Li2Ba3Cd2As4 in P-3m1, no. 164 was studied in r2SCAN+rVV10, where its electrons per atom (filled shells, Ba 5p) equals 6.0, its band centre from the valence band top (filled shells, Ba 5p) equals -13.16 eV, its electrons per atom (filled shells, Cd 4d) equals 10, its band centre from the valence band top (filled shells, Cd 4d) equals -8.72 eV, its electrons per atom (filled shells, As 4s) equals 1.8 and its band centre from the valence band top (filled shells, As 4s) equals -9.71 eV.

TiVNi6 in P-6m2, no. 187 was studied in r²SCAN, where its shear modulus equals 97.8 GPa, its Young's modulus equals 256 GPa, its Poisson ratio equals 0.31, its density equals 8.40 g/cm³, its hydrostatic bulk modulus equals 223 GPa and its universal anisotropy index equals 0.39.